| crystal | symmetry | functional | remark | result |
|---|---|---|---|---|
| Ca3CuAl3Ge2 | P-62m | DFT (PBEsol) | - | unit cell volume (Z = 1) 178.3 Å³ |
| MgScCuP2 | P3m1 | DFT (PBEsol) | - | unit cell volume 85.59 Å³; number of formula units Z 1 |
| MgCd2PAs | P3m1 | PET-OMat-S (machine-learned potential) | - | unit cell volume 109.6 Å³; number of formula units Z 1; volume per atom 21.91 Å³ |
| C3H9Br2IO | C2/c | MACE-MPA-0 (machine-learned potential) | - | unit-cell volume 2107 Å³; number of atoms in the cell 128 |
| ZnHfN2 | R-3m | DFT (PBEsol) | - | unit cell volume (hexagonal axes) 131.1 Å³; number of atoms in the cell 12 |
| ZrOSe | R-3m | r2SCAN+rVV10 | - | unit cell volume (hexagonal axes, Z = 6) 323.8 Å³; volume per atom 17.99 Å³ |
| NaLiSeO4 | I-4 | DFT (PBEsol) | - | unit cell volume 210.0 Å³; number of atoms in the cell 14 |
| beta-potassium tetrahydridoborate | - | MACE-MPA-0 (machine-learned potential) | - | unit cell volume (12 atoms) 148.1 Å³ |
| orthorhombic palladium disulfide | - | r2SCAN+rVV10 | - | conventional cell volume (12 atoms) 228.7 Å³ |
| A15 elemental iron | Pm-3n | DFT (PBEsol) | - | unit-cell volume 87.41 Å³; number of atoms in the cell 8 |
| Sr4V3O10 | I4/mmm | SevenNet-0 (machine-learned potential) | not the ground state | volume of the unit cell (34 atoms) 433.7 Å³ |
| TaNb5Si4 | P4/m | DFT (PBEsol) | - | unit-cell volume 155.7 Å³; number of formula units Z 1 |